Calculated properties

Within r²SCAN+rVV10, (SiO2)0.836(Al2O3)0.058(ZnO)0.106 glass (remark: a learned potential made the glass; the cells have voids) is found to have a Cahill–Pohl κ_min at 300 K of 1.0 W/mK, a high-temperature amorphous limit of thermal conductivity (Cahill–Pohl) of 1.1 W/mK, a longitudinal elastic wave speed of 5.48 km s⁻¹ and a shear wave velocity of 3.30 km s⁻¹.
(SiO2)0.895(La2O3)0.105 glass was studied in r²SCAN+rVV10 (remark: a learned potential made the glass), where its Cahill–Pohl κ_min at 300 K equals 0.91 W/mK, its high-temperature amorphous limit of thermal conductivity (Cahill–Pohl) equals 1.0 W/mK, its longitudinal elastic wave speed equals 4.97 km s⁻¹ and its shear wave velocity equals 2.91 km s⁻¹.
Ge8Se36S56 glass was studied in r²SCAN+rVV10 (remark: a learned potential made the glass; its conductivities tend to be high), where its Cahill–Pohl κ_min at 300 K equals 0.26 W/mK, its high-temperature amorphous limit of thermal conductivity (Cahill–Pohl) equals 0.26 W/mK, its longitudinal elastic wave speed equals 2.17 km s⁻¹ and its shear wave velocity equals 1.15 km s⁻¹.
Within r²SCAN+rVV10, Si0.66Al0.34O1.544N0.191 glass (remark: a learned potential made the glass) is found to have a Cahill–Pohl κ_min at 300 K of 1.2 W/mK, a high-temperature amorphous limit of thermal conductivity (Cahill–Pohl) of 1.4 W/mK, a longitudinal elastic wave speed of 6.67 km s⁻¹ and a shear wave velocity of 3.90 km s⁻¹.
amorphous Si67La19Al14 oxynitride with 60% N was studied in r²SCAN+rVV10 (remark: a learned potential made the glass), where its Cahill–Pohl κ_min at 300 K equals 1.2 W/mK, its high-temperature amorphous limit of thermal conductivity (Cahill–Pohl) equals 1.5 W/mK, its longitudinal elastic wave speed equals 6.97 km s⁻¹ and its shear wave velocity equals 3.90 km s⁻¹.
Ge40Te53S7 glass was studied in r²SCAN+rVV10 (remark: a learned potential made the glass; its conductivities tend to be high), where its Cahill–Pohl κ_min at 300 K equals 0.29 W/mK, its high-temperature amorphous limit of thermal conductivity (Cahill–Pohl) equals 0.30 W/mK, its longitudinal elastic wave speed equals 2.52 km s⁻¹ and its shear wave velocity equals 1.39 km s⁻¹.
Within r²SCAN+rVV10, amorphous La69Hf18Si13 oxide (remark: a learned potential made the glass) is found to have a Cahill–Pohl κ_min at 300 K of 0.76 W/mK, a high-temperature amorphous limit of thermal conductivity (Cahill–Pohl) of 0.83 W/mK, a longitudinal elastic wave speed of 4.58 km s⁻¹ and a shear wave velocity of 2.31 km s⁻¹.
(Al2O3)0.69(La2O3)0.31 glass was studied in r²SCAN+rVV10 (remark: a learned potential made the glass), where its Cahill–Pohl κ_min at 300 K equals 1.0 W/mK, its high-temperature amorphous limit of thermal conductivity (Cahill–Pohl) equals 1.2 W/mK, its longitudinal elastic wave speed equals 5.77 km s⁻¹ and its shear wave velocity equals 3.11 km s⁻¹.
(La2O3)0.37(HfO2)0.63 glass was studied in r²SCAN+rVV10 (remark: a learned potential made the glass), where its Cahill–Pohl κ_min at 300 K equals 0.74 W/mK, its high-temperature amorphous limit of thermal conductivity (Cahill–Pohl) equals 0.80 W/mK, its longitudinal elastic wave speed equals 4.40 km s⁻¹ and its shear wave velocity equals 2.20 km s⁻¹.